Calculated properties

Q: What does HSE06+D3 give for Y2H2SeS3 in Pm?
A: The volume of the unit cell (Z = 1) is 180.0 Å³.

Task: estimate the PBEsol result for SnPd2Te3Se3 in P3m1 (remark: doubtful: it relaxed to a cell whose proportions differ from the given one's by over 8%).
Answer: volume of the unit cell (9 atoms) 208.3 Å³

Task: estimate the r2SCAN result for Nb7Sb in I4/mmm.
Answer: volume of the unit cell (16 atoms) 295.2 Å³

Q: What does SevenNet-l3i5 (machine-learned potential) give for ScLaPt2Al2 in P-3m1?
A: The volume of the unit cell (6 atoms) is 123.3 Å³.

Task: estimate the PET-OMat-S (machine-learned potential) result for Ta2NbGaN in Cmc2_1.
Answer: volume of the unit cell (20 atoms) 293.7 Å³

Q: What does rSCAN give for NiRu in P4/mmm?
A: The volume of the unit cell (2 atoms) is 24.09 Å³ and the volume per atom is 12.04 Å³.

Task: estimate the rev-vdW-DF2 result for MgCN2 (magnesium carbodiimide) in R-3m.
Answer: volume of the unit cell (hexagonal axes) 130.6 Å³ and number of atoms in the cell 12

Q: What does LDA give for GeO2 in Pa-3?
A: The volume of the unit cell is 104.0 Å³ and the number of atoms in the cell is 12.